DFT results

1. Al4GaP3As2 (Cm): HSE06 cell volume 428.8 Å³, number of atoms in the cell 20, volume per atom 21.44 Å³